DFT results

crystal; space group; system; theory; theoretical band gap [eV]; experiment
Mn₂S₄V; C2/m; -; HSE06; 0.00; -
Si3P4; P21/m; -; r2SCAN; 0.00; -
KBaMg3As3; P4/nmm; -; r²SCAN+rVV10; 1.17; -
α-CsCl; Pm-3m; on the r2SCAN+rVV10 structure; LC-ωPBE; 12.06; band gap 8.1 eV
As₂In₃Sb; I-4m2; -; LDA; 0.00; -
Ag₂Co₄MoTi; P-4m2; -; HSE06; 0.00; -
BiRhS₂; P3m1; -; r²SCAN+rVV10; 0.00; -
Y2CuTiS5; Cmc21; -; r2SCAN; 0.72; -